Computed values

formula, symmetry, case, functional, remark, formation energy at the VBM for charge state +2 [eV], formation energy at the VBM for charge state +1 [eV], formation energy at the VBM for charge state 0 [eV], formation energy at the VBM for charge state -1 [eV], formation energy at the VBM for charge state -2 [eV], formation energy at the VBM for charge state -3 [eV]
YBS3O12, C2/c, "B-site vacancy (V_{B}), at the allowed chemical potentials that minimize its formation energy", r2SCAN with HSE06 band edges, further charges may be stable, 1.82, 2.74, 4.55, 6.17, 8.42, 12.59